Simulation summary

We ran r2SCAN on AlLi2NaH6 (#146) and found that its calculated smallest direct gap is 4.64 eV.
When Mg8NiPt2 (C2/m) is calculated with r2SCAN, the L* (CIELAB colour) is 88, the CIELAB red-green coordinate a* is -1, the CIE 1976 b* coordinate is 2 and the CIE 1976 a,b chroma is 2.